Simulation summary

Crystal & Space group & Theory & Remark & Result \\
\hline
Li2Se & Pn-3m, #224 & GGA-PBEsol & doubtful & unit-cell volume (Z = 2) 164.1 Å³ \\
Fe5(PO4)4 & P-1, #2 & r²SCAN+U & - & cell volume 291.5 Å³; number of atoms in the cell 25 \\
InSb2Se4Br & C2/m, #12 & HSE06 hybrid DFT & - & unit cell volume (Z = 4) 929.0 Å³; volume per atom 29.03 Å³ \\
SrHgPb & P63mc & r²SCAN+rVV10 & - & unit cell volume 178.4 Å³; number of atoms in the cell 6 \\
Sr4SeTe3 & Cmmm & GGA-PBEsol & - & cell volume 551.2 Å³; number of formula units Z 2; volume per atom 34.45 Å³ \\
SnZnSSe & R3m & DFT-LDA & - & cell volume V (hexagonal axes) 315.2 Å³; number of atoms in the cell 12; volume per atom 26.26 Å³ \\
Cs2KRbPt2C4 & Cm, #8 & GGA-PBEsol & - & cell volume V 531.0 Å³; number of formula units Z 2 \\
Ge3Sn & C2/m, #12 & GFN1-xTB (tight binding) & - & cell volume 418.6 Å³; number of formula units Z 4 \\
SrPdRhGe2 & I-4m2, #119 & r2SCAN meta-GGA & - & cell volume V (Z = 2) 194.2 Å³ \\
Sr16AlGe7O32 & P1, #1 & r²SCANh & - & unit cell volume (Z = 1) 831.0 Å³ \\
2H-MoS2 & P6_3/mmc, #194 & r²SCAN+rVV10 & - & unit cell volume 109.3 Å³; number of atoms in the cell 6 \\
Zr3Ni2Cu & Cmmm, #65 & optB88-vdW & - & unit cell volume (Z = 2) 198.2 Å³; volume per atom 16.52 Å³ \\
NaSiBO4 & P-3 & r²SCAN+U & - & unit-cell volume (14 atoms) 141.4 Å³ \\
orthorhombic Sb2Se3 & Pnma & rev-vdW-DF2 & - & conventional cell volume 547.2 Å³; number of formula units Z 4; volume per atom 27.36 Å³ \\
USi3 & Pm-3m & r²SCAN+rVV10 & - & cell volume (4 atoms) 64.72 Å³ \\
Ag5Sn & Amm2, #38 & r2SCAN meta-GGA & - & conventional cell volume 221.7 Å³; number of atoms in the cell 12 \\